Simulation summary

Crystal & Symmetry & System & Method & Remark & Result \\
\hline
Sn$_2$CrTl$_3$Se$_6$ & C2/m, monoclinic & - & r2SCAN+rVV10 & - & atomic volume 25.9 Å³ per atom \\
V$_3$AlO$_9$ & C2/c, monoclinic & vanadium-site vacancy (v$_{\mathrm{V}}$), Wyckoff position 8f (0.12, 0.1, 0.18), at the chemical potential limit most favorable to the defect & r2SCAN with HSE06 band edges & further charges may be stable & charge-state +2 formation energy (E$_F$ at the VB maximum) 2.14 eV; charge-state +1 formation energy (E$_F$ at the VB maximum) 3.19 eV; charge-state 0 formation energy (E$_F$ at the VB maximum) 5.84 eV; charge-state -1 formation energy (E$_F$ at the VB maximum) 7.52 eV; charge-state -2 formation energy (E$_F$ at the VB maximum) 10.75 eV; charge-state -3 formation energy (E$_F$ at the VB maximum) 14.38 eV \\